Simulation summary

compound, symmetry, method, result, measured
Ca2H3Br, "P-3m1, #164", r2SCAN+rVV10, density 3.06 g/cm³; energy above competing phases 9 meV/atom; cohesive energy 3.27 eV/atom, -
MnZnSe2, "Pna21, #33", r2SCAN+rVV10, density 4.91 g/cm³; energy above competing phases 22 meV/atom; cohesive energy 3.49 eV/atom, "Zn0.5Mn0.5Se (alloy, wurtzite, P63mc): density 4.7869 g/cm³ (X-ray density, X-ray diffraction)"
PdCuBa2O4, "P21/m, #11", r²SCAN, density 6.24 g/cm³; cohesive energy 4.74 eV/atom, -
Zn8Ru9Ce2, "R-3m, #166", r²SCAN, density 9.26 g/cm³; cohesive energy 4.11 eV/atom; states at Fermi level 0.82 per eV per atom, -
IrFe2O6, "Pnn2, #34", r2SCAN+U, density 6.74 g/cm³, -
Nb6Cu5Ga2, P212121, r²SCAN, density 8.77 g/cm³; energy above competing phases 15 meV/atom; cohesive energy 5.07 eV/atom; states at Fermi level 0.69 per eV per atom, -
Fe3Ni3Se5S3, "R3m, #160", r²SCAN, density 5.46 g/cm³; energy above competing phases 9 meV/atom; cohesive energy 3.96 eV/atom; states at Fermi level 0.31 per eV per atom, -
Bi2IrRhTi2, "P-4m2, #115", r2SCAN+D4, density 11.09 g/cm³; energy above competing phases 39 meV/atom, -
V3Ba2Rb2F12, "R-3m, #166", r2SCAN+U, density 4.90 g/cm³; energy above competing phases 17 meV/atom, -
PbInNa2, "P4/mmm, #123", r2SCAN+rVV10, density 5.79 g/cm³; energy above competing phases 65 meV/atom; cohesive energy 2.18 eV/atom; states at Fermi level 0.43 per eV per atom, -
Ni2LiSi, "Fm-3m, #225", r²SCAN, density 6.13 g/cm³; cohesive energy 4.37 eV/atom; states at Fermi level 0.54 per eV per atom, -
Rb2HgVCl6, P-3m1, r2SCAN+U, density 3.70 g/cm³; energy above competing phases 53 meV/atom, -
AlBiO3, "Cm, #8", r2SCAN+rVV10, density 8.08 g/cm³; energy above competing phases 37 meV/atom; cohesive energy 5.30 eV/atom, "AlBiO3 (perovskite, R3c): density 8.201 g/cm³ (from unit-cell volume)"
BiBrF2, "P-3m1, #164", r2SCAN+rVV10, density 6.47 g/cm³; energy above competing phases 91 meV/atom; cohesive energy 3.41 eV/atom, -
ScTeI, R3m, r2SCAN+rVV10, density 4.91 g/cm³; energy above competing phases 31 meV/atom; cohesive energy 4.13 eV/atom, -
SrB12, Fm-3m, PBE, density 3.28 g/cm³; energy above competing phases 192 meV/atom; cohesive energy 5.94 eV/atom; states at Fermi level 0.04 per eV per atom, -
Pt6CaB4, "P-3m1, #164", r2SCAN+rVV10, density 12.34 g/cm³; energy above competing phases 97 meV/atom; cohesive energy 6.23 eV/atom; states at Fermi level 0.28 per eV per atom, -
CoKO2, "P41212, #92", r²SCAN, density 3.55 g/cm³; energy above competing phases 15 meV/atom; cohesive energy 4.26 eV/atom, "CoKO2 (tetragonal, P4/nmm): density 3.65 g/cm³ (powder, directly measured, not X-ray density)"
BaVO2N, Cmc21, PBE, density 4.50 g/cm³; energy above competing phases 19 meV/atom; cohesive energy 5.96 eV/atom, -
Pd2Ba2H, "Amm2, #38", PBEsol, density 7.07 g/cm³; states at Fermi level 0.25 per eV per atom, -
MoSm2SiO8, "I-4, #82", r²SCAN, density 6.25 g/cm³; energy above competing phases -2 meV/atom, -
magnesium stannide, "P-62m, #189", r²SCAN, density 3.91 g/cm³; energy above competing phases 79 meV/atom; cohesive energy 2.41 eV/atom; states at Fermi level 0.25 per eV per atom, "Mg2Sn (antifluorite, Fm-3m): density 3.57 g/cm³"
GaNb3HfC3, "P3m1, #156", PBEsol, density 9.08 g/cm³; states at Fermi level 0.08 per eV per atom, -
NiCo2MgC, "P4/mmm, #123", r²SCAN, density 6.49 g/cm³; energy above competing phases 37 meV/atom; cohesive energy 4.71 eV/atom; states at Fermi level 0.17 per eV per atom, -